Simulation summary

r2SCAN+SOC run on ZrNbNi2Ge4 in P4mm finished: μ₀M_spin = 0.13 T
r2SCAN+SOC run on FeNi6Cu in P4/mmm finished: μ₀M_spin = 0.92 T
r2SCAN+SOC run on NiRh2 in Cmcm finished: μ₀M_spin = 0.65 T
r2SCAN+SOC run on KCuFeCl5 in C2/c finished: μ₀M_spin = 0.30 T
r2SCAN+SOC run on Cs2CrCl2F4 in I4/mmm finished: μ₀M_spin = 0.12 T
r2SCAN+SOC run on LiMnInF6 in P4_2nm finished: μ₀M_spin = 0.52 T
r2SCAN+SOC run on paramontroseite VO2 in Pnma finished: μ₀M_spin = 0.36 T
r2SCAN+SOC run on Sr6InCr(BO3)6 in R-3 finished: μ₀M_spin = 0.09 T
r2SCAN+SOC run on Ag2ZnF5 in Cc finished: μ₀M_spin = 0.11 T
r2SCAN+SOC run on Ni5PdPt6 in Immm finished: μ₀M_spin = 0.51 T
r2SCAN+SOC run on FeNi12Ga3 in P4/mmm finished: μ₀M_spin = 0.54 T
r2SCAN+SOC run on Fe3IrP8 in P2/m finished: μ₀M_spin = 0.07 T
r2SCAN+SOC run on Fe2Ni2Pd2Pt in C2/m finished: μ₀M_spin = 1.14 T
r2SCAN+SOC run on CrZn4 in I4/m finished: μ₀M_spin = 0.61 T
r2SCAN+SOC run on Fe6Co in R-3 finished: μ₀M_spin = 2.54 T
r2SCAN+SOC run on La2Co9Al in Cmmm finished: μ₀M_spin = 0.87 T
r2SCAN+SOC run on VMnFeIr in F-43m finished: μ₀M_spin = 1.11 T
r2SCAN+SOC run on LaCo2SbAs in P4/nmm finished: μ₀M_spin = 0.17 T
r2SCAN+SOC run on EuThF6 in Cmme finished: μ₀M_spin = 0.62 T
r2SCAN+SOC run on Fe4Co in C2/m finished: μ₀M_spin = 2.50 T
r2SCAN+SOC run on Fe5CuAl6 in Cmmm finished: μ₀M_spin = 0.23 T
r2SCAN+SOC run on La4FeZn3 in P4/mmm finished: μ₀M_spin = 0.13 T
r2SCAN+SOC run on Ti2Se3 in R-3 finished: μ₀M_spin = 0.08 T
r2SCAN+SOC run on K3VF6 in C2/m finished: μ₀M_spin = 0.14 T
r2SCAN+SOC run on MnTi4Se8 in F-43m finished: μ₀M_spin = 0.28 T
r2SCAN+SOC run on FeCoNi3 in Cmcm finished: μ₀M_spin = 1.49 T
r2SCAN+SOC run on V12FeSn3 in Pmmm finished: μ₀M_spin = 0.08 T
r2SCAN+SOC run on SrEuGe2N4 in I-4 finished: μ₀M_spin = 0.72 T
r2SCAN+SOC run on Cr2VTe4 in C2/m finished: μ₀M_spin = 0.60 T
r2SCAN+SOC run on HfZrFeRh in F-43m finished: μ₀M_spin = 0.18 T
r2SCAN+SOC run on TiMo3Fe8 in P3m1 finished: μ₀M_spin = 1.51 T
r2SCAN+SOC run on CrNi in P4/mmm finished: μ₀M_spin = 0.10 T